According to r2SCAN+rVV10, C7H8BiBr3Te in P2_1/c, No. 14 has a nearest-neighbour C–H distance of 1.08 angstrom, a minimum C–C interatomic distance of 1.39 angstrom, a nearest-neighbour C–Te distance of 2.12 angstrom and a nearest-neighbour Bi–Br distance of 2.68 angstrom. According to r2SCAN+rVV10, VRbTe2 in C2/c, No. 15 has a nearest-neighbour V–Te distance of 2.60 angstrom and a nearest-neighbour Rb–Te distance of 3.73 angstrom. According to r²SCAN, In2Au3Sb2 in C2/m, No. 12 has a nearest-neighbour Au–Sb distance of 2.73 angstrom and a nearest-neighbour Au–In distance of 2.77 angstrom. At the r²SCAN level, La2Pd6B in R-3m shows a nearest-neighbour Pd–B distance of 2.20 angstrom and a nearest-neighbour La–Pd distance of 2.95 angstrom. At the r²SCAN level, CoRhCuGe in F-43m shows a nearest-neighbour Co–Cu distance of 2.53 angstrom, a nearest-neighbour Co–Ge distance of 2.53 angstrom and a nearest-neighbour Rh–Cu distance of 2.53 angstrom. According to r2SCAN+U, PaMnCa2O6 in P2_1/c, No. 14 has a nearest-neighbour Mn–O distance of 1.92 angstrom, a nearest-neighbour Pa–O distance of 2.08 angstrom and a nearest-neighbour Ca–O distance of 2.33 angstrom. At the r²SCAN level, Heusler ScCu2In in Fm-3m shows a nearest-neighbour Cu–In distance of 2.75 angstrom and a nearest-neighbour Sc–Cu distance of 2.75 angstrom. At the r²SCAN level, PuOSe in P4/nmm, No. 129 shows a nearest-neighbour Pu–O distance of 2.33 angstrom and a nearest-neighbour Pu–Se distance of 3.04 angstrom. At the r²SCAN level, AgCu3Se3 in R-3 shows a nearest-neighbour Cu–Se distance of 2.43 angstrom and a nearest-neighbour Ag–Se distance of 2.83 angstrom. According to r²SCAN, Ti2Se3 in P-31c, No. 163 has a nearest-neighbour Ti–Se distance of 2.58 angstrom. At the r2SCAN+rVV10 level, OsRb2Br4Cl2 in C2/m, No. 12 shows a nearest-neighbour Os–Cl distance of 2.30 angstrom, a nearest-neighbour Os–Br distance of 2.52 angstrom and a nearest-neighbour Rb–Cl distance of 3.39 angstrom. At the r2SCAN+U level, NiFe3Sn2P6O24 in R3, No. 146 shows a nearest-neighbour P–O distance of 1.49 angstrom, a nearest-neighbour Fe–O distance of 1.89 angstrom, a nearest-neighbour Ni–O distance of 1.98 angstrom and a nearest-neighbour Sn–O distance of 2.07 angstrom. According to r²SCAN, RuCaF5 in P2_1/c, No. 14 has a nearest-neighbour Ru–F distance of 1.94 angstrom and a nearest-neighbour Ca–F distance of 2.21 angstrom. At the r²SCAN level, IrCoSc in Imma, No. 74 shows a minimum Co–Co interatomic distance of 2.41 angstrom, a nearest-neighbour Co–Ir distance of 2.52 angstrom and a nearest-neighbour Sc–Co distance of 2.85 angstrom. At the r²SCAN level, Ga2Rh4MnMg in P4/mmm, No. 123 shows a nearest-neighbour Mn–Rh distance of 2.60 angstrom, a nearest-neighbour Rh–Ga distance of 2.60 angstrom and a nearest-neighbour Mg–Rh distance of 2.63 angstrom. According to r²SCAN, ThLi2S3 in C2/m, No. 12 has a nearest-neighbour Li–S distance of 2.73 angstrom and a nearest-neighbour Th–S distance of 2.77 angstrom. According to r2SCAN+rVV10, InGaSe3 in P21/m has a nearest-neighbour Ga–Se distance of 2.36 angstrom and a nearest-neighbour In–Se distance of 2.68 angstrom. According to r2SCAN+rVV10, C6H4Cl5NSTe2 in P-1 has a nearest-neighbour C–H distance of 1.08 angstrom, a nearest-neighbour C–N distance of 1.33 angstrom, a minimum C–C interatomic distance of 1.36 angstrom, a nearest-neighbour C–S distance of 1.70 angstrom, a nearest-neighbour N–Te distance of 1.96 angstrom and a nearest-neighbour Te–Cl distance of 2.38 angstrom. At the r²SCAN level, Cs3RbZn2Sn2 in Pm shows a nearest-neighbour Zn–Sn distance of 2.57 angstrom, a nearest-neighbour Rb–Zn distance of 3.85 angstrom and a nearest-neighbour Cs–Zn distance of 3.86 angstrom. At the r²SCAN level, Ti4Cr3Mn5 in Amm2 shows a nearest-neighbour Cr–Mn distance of 2.37 angstrom, a minimum Mn–Mn interatomic distance of 2.37 angstrom and a nearest-neighbour Ti–Mn distance of 2.81 angstrom. At the r²SCAN level, Al3Pd2Ca3 in Pnma, No. 62 shows a nearest-neighbour Pd–Al distance of 2.53 angstrom, a nearest-neighbour Ca–Al distance of 3.04 angstrom and a nearest-neighbour Ca–Pd distance of 3.07 angstrom. At the r²SCAN level, Sn2Mg5 in Ibam, No. 72 shows a nearest-neighbour Mg–Sn distance of 2.95 angstrom. According to r²SCAN, Sn4In5Mg in P4/mmm, No. 123 has a nearest-neighbour Mg–Sn distance of 3.06 angstrom, a minimum In–In interatomic distance of 3.14 angstrom and a nearest-neighbour In–Sn distance of 3.22 angstrom. According to r²SCAN, CuNi4Ti in F-43m, No. 216 has a minimum Ni–Ni interatomic distance of 2.30 angstrom, a nearest-neighbour Ni–Cu distance of 2.71 angstrom and a nearest-neighbour Ti–Ni distance of 2.71 angstrom.